First-principles data

compound; symmetry; method; result
SrRhO₂; #63; HSE; calculated band gap 0.00 eV
Ba₂Mg₆AgAl; #166; r²SCAN; "unscreened plasma frequency 2.80 eV; rms Fermi velocity ⟨v_F²⟩^(1/2) 4.38 ×10⁵ m/s; resistivity–mean free path product (ρλ) 28.2 ×10⁻¹⁶ Ω m²; smallest principal plasma frequency 2.09 eV; ħω_p (max) 3.10 eV; product of resistivity and electron mean free path along the most favourable axis 23.6 ×10⁻¹⁶ Ω m²"
ZrCuSi; #129; r²SCAN; "reflectivity at 450 nm 47 %; reflectivity at 550 nm 47 %; reflectivity at 633 nm 46 %; reflectivity at 650 nm 46 %"
CaHg₂O₃; #193; r²SCAN; volume per atom 16.9 Å3/atom